Computed values

At the hybrid DFT (HSE06) level, Ca2V2O7 (P21/c) (temperature: 300) shows a c-axis lattice thermal conductivity at 300 K from the Boltzmann transport equation with HSE06 of 1.98 W/(m·K).
According to DFT (r2SCAN), Cr1 Pt8 V2 (C2/m, No. 12) has an EFG tensor eigenvalue V_zz for V of -0.57 ×10²¹ V/m², an absolute value of eQV_zz/h at the vanadium nucleus of 0.718 MHz, a highest V NQR frequency of 0.152 MHz, an EFG tensor eigenvalue V_zz for Cr of -0.65 ×10²¹ V/m² and an EFG asymmetry (Cr) of 0.82.
According to DFT (r2SCAN), Ag1 O8 W2 Y1 (P2/c, No. 13) (temp. 300 K) has a third-order anharmonic force in classically sampled thermal configurations as a percent of the harmonic force of 15, a percentage of the inverse lifetime of heat-carrying phonons due to four-phonon collisions of 21 and a coherences' conductivity κ_C as a percentage of total lattice thermal conductivity of 42.
At the EAM (force field) level, CoAu7 (I4/mmm) (remark: not the ground state) shows a volume per atom of 16.2 Å³ per atom.
At the hybrid DFT (HSE06) level, Ag1 In2 Ni1 (P-3m1, No. 164) shows a mean density of states in a window of roughly ±0.4 eV centred on E_F of 0.384 states/eV per atom and a highest Γ-point phonon frequency of the simulation cell of 219.2 1/cm.
At the r2SCAN+rVV10 level, Cl2 Gd1 Mn2 Y1 (P3m1, No. 156) shows a Mn–Mn nearest-neighbor distance of 2.27 Å, a shortest Y–Cl bond length of 2.79 Å and a shortest Gd–Cl bond length of 2.81 Å.
According to DFT (r2SCAN), a C14 ScRu2(0001) slab (outermost layer Ru, subsurface Sc and, on the other side, outermost layer Sc, subsurface 3 Ru) has an average surface energy of the two slab faces of 2.36 J m⁻² and an average isotropic surface stress (positive = tensile) of 1.6 N/m.
According to DFT (r2SCAN), Ta12WO33 (C2) has a modulus of rigidity of 79.6 GPa, an E-modulus of 209 GPa, a Poisson's coefficient ν of 0.32, a mass density of 7.53 g/cm^3, a bulk modulus under hydrostatic loading of 189 GPa and a universal elastic anisotropy (A_U) of 1.3.